Formula; Space group; Case; Method; Remark; Result
LaZn₂ intermetallic; Imma, orthorhombic; (011) surface; RPBE; -; "ΔE_ads(OH) at the RPBE level -1.44 eV; Cl adsorption energy (RPBE) -2.33 eV; E_ads(Cl) − E_ads(OH) (RPBE) -0.885 eV"
ilmenite-type sodium bismuthate(V); -; (0001) surface; RPBE; relaxed again to a volume 10% larger than its try's; ΔE_ads(OH) at the RPBE level 2.56 eV
PdPt₄Ag₅F₂ (palladium platinum silver fluoride); P3̄m1, trigonal; (0001) surface; RPBE; -; ΔE_ads(OH) at the RPBE level 1.49 eV